Simulation summary

1. Mn₂VCl₆ [P3̄1m]: DFT (PBE) ΔH_f -1.16 eV atom⁻¹
2. Cu₃MoI₃Cl₃ [R3̄]: r2SCAN+rVV10 ΔH_f -0.48 eV atom⁻¹